Calculations on ZnCuAgSiTeS3 in P1, no. 1 with r²SCAN yield a magnetic moment per atom of 0.00 μB per atom.
Calculations on the Mn-Fe-Co compound Mn5FeCo6 in Cmmm, no. 65 with r²SCAN yield a magnetic moment per atom of 2.10 μB per atom.
Calculations on bismuth iridium oxide (Bi5Ir2O12) in C2/m, no. 12 with r²SCAN yield a magnetic moment per atom of 0.00 μB per atom.
Calculations on the Ir-Ni-Cu-Al compound IrNiCuAl in F-43m, no. 216 (fixed IrPtCuAl cell) with GGA-PBEsol yield a magnetic moment per atom of 0.00 μB per atom.
Calculations on rutile vanadium(IV) oxide in P4_2/mnm, no. 136 with TASK yield a magnetic moment per atom of 0.33 μB per atom.
Calculations on SrLa2O4 in Fd-3m with HSE06 yield a magnetic moment per atom of 0.00 μB per atom.
Calculations on CuZnO3H3Cl in P2_1/m, no. 11 with r2SCAN+rVV10 yield a magnetic moment per atom of 0.00 μB per atom.
With r²SCAN, we obtain for potassium strontium aluminum silicide (K2SrAl4Si4) in I4/mmm, no. 139 a magnetic moment per atom of 0.00 μB per atom.
Calculations on Hf6SrN4S4 in P2/m, no. 10 with r²SCAN yield a magnetic moment per atom of 0.00 μB per atom.
Calculations on the Rh-Ag-Cu compound Rh2AgCu3 in P4/mmm, no. 123 with SOGGA11 yield a magnetic moment per atom of 0.13 μB per atom.
Calculations on the Ti-Mo-Co compound Ti2MoCo in P4/mmm, no. 123 with r²SCAN yield a magnetic moment per atom of 0.00 μB per atom.
With r2SCAN+D4, we obtain for Sc2HfC2Bi2 in R-3m a magnetic moment per atom of 0.00 μB per atom.
Calculations on lanthanum cobalt nickel phosphide (LaCoNiP2) in I-4m2, no. 119 with r²SCAN yield a magnetic moment per atom of 0.34 μB per atom.
Calculations on cadmium molybdenum fluoride (CdMoF6) in R-3, no. 148 with HSE06 yield a magnetic moment per atom of 0.25 μB per atom.
With r²SCAN, we obtain for MoNi4Pt3 in Immm a magnetic moment per atom of 0.39 μB per atom.
With r²SCAN, we obtain for LuGaO3 in P63cm a magnetic moment per atom of 0.00 μB per atom.